formula, space group, theory, remark, result
Cd5SeTe4, C2/m, DFT-PBE, -, volume of the conventional unit cell 558.5 Å³; number of formula units Z 2; volume per atom 27.92 Å³
NaSr2LaTe4, Cmmm, DFT-r2SCAN, -, volume of the conventional unit cell (Z = 4) 1179 Å³
Li2PbSnO4, P-6m2, DFT-r2SCAN, -, volume of the conventional unit cell (Z = 1) 115.2 Å³
CaMgRh2Ge2, P-3m1, DFT-HSE06, -, volume of the conventional unit cell 109.3 Å³; number of formula units Z 1; volume per atom 18.21 Å³
monoclinic FePdSnGeS4, No. 4, r2SCAN+rVV10, -, volume of the conventional unit cell (64 atoms) 1121 Å³; volume per atom 17.51 Å³
monoclinic InGeS3, No. 12, r2SCAN+D3(BJ), -, volume of the conventional unit cell 451.2 Å³; number of atoms in the cell 20
K2PbBiSb, Ima2, DFT-r2SCAN, -, volume of the conventional unit cell 859.6 Å³; number of atoms in the cell 20; volume per atom 42.98 Å³
hexagonal Ti2NAs, No. 194, DFT-PBEsol, -, volume of the conventional unit cell (8 atoms) 100.1 Å³
triclinic ordered Sn0.25Ge0.25Si0.5O2, No. 1, SevenNet-0+D3(BJ) (machine-learned potential), -, volume of the conventional unit cell (12 atoms) 176.9 Å³
monoclinic Pu3Au4Zn2, No. 12, DFT-r2SCAN, -, volume of the conventional unit cell (Z = 2) 386.8 Å³
tetragonal Mg2TiZn3, No. 123, DFT-r2SCAN, -, volume of the conventional unit cell (Z = 1) 98.94 Å³; volume per atom 16.49 Å³
tetragonal Ag2MnSnS4, No. 121, DFT-PBE, -, volume of the conventional unit cell 389.8 Å³; number of atoms in the cell 16
orthorhombic Be2BO2(BO3), No. 46, DFT-r2SCAN, -, volume of the conventional unit cell (36 atoms) 302.8 Å³
orthorhombic Sr2CuF6, No. 64, DFT-PBE, -, volume of the conventional unit cell (Z = 4) 559.8 Å³; volume per atom 15.55 Å³
Cu3Au-type Zr3In, -, DFT-r2SCAN, -, volume of the conventional unit cell (4 atoms) 89.04 Å³
hexagonal La3AgGeS7, No. 173, DFT-r2SCAN, -, volume of the conventional unit cell 559.9 Å³; number of atoms in the cell 24
triclinic Li2CdSiSeS2Te, No. 1, MACE-MPA-0 (machine-learned potential), -, volume of the conventional unit cell 193.4 Å³; number of formula units Z 1; volume per atom 24.17 Å³
tetragonal FeNi3, No. 139, r2SCAN+rVV10, -, volume of the conventional unit cell 85.80 Å³; number of formula units Z 2; volume per atom 10.72 Å³
monoclinic Cs5SrBr6, No. 12, r2SCAN+rVV10, -, volume of the conventional unit cell 1081 Å³; number of formula units Z 2
orthorhombic NiPd4In, No. 65, DFT-PBEsol, -, volume of the conventional unit cell (12 atoms) 175.1 Å³
monoclinic Ba2InSn3, No. 8, DFT-r2SCAN, -, volume of the conventional unit cell 429.1 Å³; number of formula units Z 2
face-centered cubic Pt, -, WC, -, volume of the conventional unit cell 60.74 Å³; number of atoms in the cell 4; volume per atom 15.18 Å³
monoclinic Li2CeHgSe4, No. 10, DFT-r2SCAN, -, volume of the conventional unit cell 185.8 Å³; number of formula units Z 1
calcite-type FeCO3, -, DFT-PBE, not the ground state, "volume of the conventional unit cell (hexagonal axes, 30 atoms) 296.7 Å³; volume per atom 9.889 Å³"
hawleyite (CdS), -, PBE+D3, -, volume of the conventional unit cell 198.7 Å³; number of atoms in the cell 8; volume per atom 24.84 Å³
trigonal NbPI, No. 156, DFT (LDA), -, volume of the conventional unit cell 65.72 Å³; number of atoms in the cell 3
monoclinic Cu2HgSnSeS3, No. 8, r2SCAN+rVV10, -, volume of the conventional unit cell 348.8 Å³; number of formula units Z 2; volume per atom 21.80 Å³
cubic Ni4Cu3Al9, No. 221, DFT-r2SCAN, -, volume of the conventional unit cell 200.8 Å³; number of formula units Z 1
tetragonal Nb2PtNi, No. 139, DFT-PBEsol, -, volume of the conventional unit cell 119.0 Å³; number of formula units Z 2
WC-type NbN, -, MACE-MPA-0 (machine-learned potential), -, volume of the conventional unit cell (Z = 1) 21.83 Å³
trigonal Be3B7N7Te3, No. 147, DFT-r2SCAN, -, volume of the conventional unit cell 557.6 Å³; number of formula units Z 2; volume per atom 13.94 Å³
Na4TlIn3O8, R-3m, DFT-r2SCAN, -, "volume of the conventional unit cell (hexagonal axes, Z = 3) 606.7 Å³; volume per atom 12.64 Å³"